Simulation summary

formula  symmetry  system  theory  result
Mn2NiZnC  P4/mmm  spins 120° spiral  DFT (LDA)  maximum spin magnetic moment on a single atom 1.793 Bohr magnetons
1L WS2/Ir(111) interface  -  -  r2SCAN+rVV10  unrelaxed interfacial cleavage energy 1.252 J/m2; out-of-plane spacing between the 2D layer and the electrode 2.311 Å; work function Φ of the contact 5.600 eV; change in vacuum level upon adsorption of the 2D material -0.945 eV